We ran r²SCAN+rVV10 on monoclinic CsSnCl3 [P21/c] and found that its bandgap pressure coefficient α_P is -231 meV/GPa, its calculated dE_g/d ln V is 2.86 eV, its calculated hydrostatic deformation potential of the lowest direct gap (dE/d ln V) is 2.76 eV and its bulk modulus is 12.4 GPa.
We ran r²SCAN+rVV10 on BSeS [#2] and found that its bandgap pressure coefficient α_P is -117 meV/GPa, its calculated dE_g/d ln V is 1.35 eV, its calculated hydrostatic deformation potential of the lowest direct gap (dE/d ln V) is 2.14 eV and its bulk modulus is 11.5 GPa.
We ran r²SCAN+rVV10 on C13H5F5O2 [#4] and found that its bandgap pressure coefficient α_P is -69.3 meV/GPa, its calculated dE_g/d ln V is 0.89 eV, its calculated hydrostatic deformation potential of the lowest direct gap (dE/d ln V) is 0.89 eV and its bulk modulus is 12.8 GPa.
We ran r2SCAN on NaMg2(SeO3)2(OH) [Pnma] and found that its bandgap pressure coefficient α_P is -17.9 meV/GPa, its calculated dE_g/d ln V is 1.01 eV, its calculated hydrostatic deformation potential of the lowest direct gap (dE/d ln V) is 1.01 eV and its bulk modulus is 56.2 GPa.
We ran r2SCAN on RbAlAs2O7 [#2] and found that its bandgap pressure coefficient α_P is 58.4 meV/GPa, its calculated dE_g/d ln V is -3.23 eV, its calculated hydrostatic deformation potential of the lowest direct gap (dE/d ln V) is -3.25 eV and its bulk modulus is 55.4 GPa.
When CdAl2S4 (defect chalcopyrite, I-4) is measured, the bulk modulus is 44.6 GPa (second-order Birch-Murnaghan fit, high-pressure X-ray diffraction). When spinel CdAl2S4 is calculated with r2SCAN, the bandgap pressure coefficient α_P is 4.4 meV/GPa, the calculated dE_g/d ln V is -0.39 eV, the calculated hydrostatic deformation potential of the lowest direct gap (dE/d ln V) is -0.32 eV and the bulk modulus is 88.5 GPa.
When C7H6ClN5Zn [#9] is calculated with r²SCAN+rVV10, the bandgap pressure coefficient α_P is -200 meV/GPa, the calculated dE_g/d ln V is 3.21 eV, the calculated hydrostatic deformation potential of the lowest direct gap (dE/d ln V) is 3.21 eV and the bulk modulus is 16.0 GPa.
When LiEuO2 [Pnma] is calculated with r2SCAN, the bandgap pressure coefficient α_P is 2.2 meV/GPa, the calculated dE_g/d ln V is -0.24 eV, the calculated hydrostatic deformation potential of the lowest direct gap (dE/d ln V) is -1.51 eV, the d(log moment)/d(log volume) is 0.11 and the bulk modulus is 110 GPa.